Simulation summary

Sn4La3Sr2 (P21/c); r2SCAN meta-GGA; energy above hull 0.0 meV/atom; cohesive energy 4.03 eV/atom; states at Fermi level 0.34 per eV per atom; unenhanced Sommerfeld coefficient 7.29 mJ/(mol K²); density 5.64 g/cm³; formation energy with spin-orbit coupling -0.874 eV/atom